Computed values

crystal; symmetry; method; remark; result
VNbTa₂O₁₀; Pm; PET-OMat-S (machine-learned potential); -; unit-cell volume (14 atoms) 194.6 Å³
Ag₁₅CuPt₈; Cm; r2SCAN+rVV10; -; "cell volume 769.0 Å³; number of atoms in the cell 48"
Pt₂SiGe₃; P3m1; r2SCAN+rVV10; -; "volume of the unit cell 127.0 Å³; number of atoms in the cell 6"
Ba2SrAu3O6; C2/m; hybrid DFT (HSE06); -; "unit-cell volume 532.6 Å³; number of atoms in the cell 24; volume per atom 22.19 Å³"
Ca4SSe3; R-3m; PET-MAD-S 1.6 (machine-learned potential); -; "unit cell volume (hexagonal axes) 610.8 Å³; number of atoms in the cell 24; volume per atom 25.45 Å³"
BeNiSi; F4̄3m; DFT (r2SCAN); -; "volume of the unit cell 141.2 Å³; number of formula units Z 4; volume per atom 11.77 Å³"
In₅CoY; P4/mmm; DFT (r2SCAN); -; unit-cell volume (7 atoms) 154.3 Å³
IrBi₆O₁₂; R3̄; DFT-PBEsol; -; "volume of the conventional unit cell (hexagonal axes, 57 atoms) 840.2 Å³; volume per atom 14.74 Å³"
ZnMgCdTe₃; Cm; DFT (r2SCAN); -; "volume of the unit cell 389.2 Å³; number of formula units Z 2"
Pd₃Lu; Pm3̄m; SCAN; -; "cell volume 65.29 Å³; number of formula units Z 1; volume per atom 16.32 Å³"
GaPtSc; Pnma; DFT (r2SCAN); -; "unit cell volume (12 atoms) 207.1 Å³; volume per atom 17.26 Å³"
defect chalcopyrite cadmium thiogallate; I4̄; PET-OMAD-S+D3(BJ) (machine-learned potential); -; "volume of the conventional unit cell 296.9 Å³; number of formula units Z 2"
Al₂SrSe₂S₂; C2; hybrid DFT (HSE06); -; "unit cell volume 355.2 Å³; number of formula units Z 2"
VBiSe₄; P6̄m2; DFT (LDA); doubtful: the cell isn't fully relaxed; unit cell volume (Z = 1) 134.4 Å³
AlCd₃Pd₄; I4/mmm; DFT (LDA); -; volume of the conventional unit cell (Z = 2) 247.5 Å³
Pb₂CaO₃; Pnma; DFT (r2SCAN); -; unit cell volume (24 atoms) 470.9 Å³
CuPt₂Co; P4/mmm; PET-OMat-S (machine-learned potential); -; "volume of the conventional unit cell 54.63 Å³; number of atoms in the cell 4"
Sn₃PdRh₂Y₃; P6̄2m; DFT (r2SCAN); -; "unit cell volume 190.4 Å³; number of atoms in the cell 9"
C40 titanium disilicide; -; DFT (r2SCAN); -; conventional cell volume (9 atoms) 125.8 Å³
half-Heusler PtTiGe; -; LAK; -; "cell volume V 215.9 Å³; number of formula units Z 4"
Mg₃Au₂; R3̄m; DFT (r2SCAN); -; "unit cell volume (hexagonal axes) 298.5 Å³; number of atoms in the cell 15"
HfSiC₂; P6₃mc; DFT-PBEsol; -; "cell volume V (8 atoms) 103.5 Å³; volume per atom 12.94 Å³"
NbTaCN; R3m; DFT-PBEsol; -; "unit cell volume (hexagonal axes) 130.0 Å³; number of formula units Z 3"
GeP₄; P2₁/c; DFT (r2SCAN); -; "volume of the conventional unit cell (Z = 2) 197.5 Å³; volume per atom 19.75 Å³"
CuZnV₂; P4mm; AM05; -; "unit cell volume (4 atoms) 51.59 Å³; volume per atom 12.90 Å³"
BaSe2; C2/c; optB88-vdW; -; "cell volume V (Z = 4) 411.4 Å³; volume per atom 34.28 Å³"
SrW2S6; C2/m; DFT-PBEsol; -; unit cell volume (Z = 2) 415.5 Å³
GaCoFe₃; R3̄m; r2SCAN+rVV10; -; "conventional cell volume (hexagonal axes) 350.7 Å³; number of formula units Z 6; volume per atom 11.69 Å³"
FeAl; R-3m; MEAM (force field); not the ground state; "unit cell volume (hexagonal axes, 6 atoms) 81.11 Å³; volume per atom 13.52 Å³"
Mo₂WS₃Se₃; Cm; PBE+D3(BJ); -; volume of the conventional unit cell (18 atoms) 333.8 Å³
Cd₂Si₂AsP₃; C2; DFT (r2SCAN); -; "conventional cell volume 349.9 Å³; number of atoms in the cell 16; volume per atom 21.87 Å³"
Ra2PaAs3; C2/m; r2SCAN+rVV10; -; "cell volume V 805.7 Å³; number of formula units Z 4"